{"formula": "Mg4Pt4Si3", "sg": "#15", "xc": "r²SCAN", "density of states at the Fermi energy [per eV per atom]": 0.18}
{"formula": "CaIrPN", "sg": "#129", "xc": "r²SCAN", "density of states at the Fermi energy [per eV per atom]": 0.15}
{"formula": "La3Cu2Zn2Si4", "sg": "Immm", "xc": "r²SCAN", "density of states at the Fermi energy [per eV per atom]": 0.38}
{"formula": "LaCo2", "sg": "#191", "xc": "r²SCAN", "density of states at the Fermi energy [per eV per atom]": 0.28}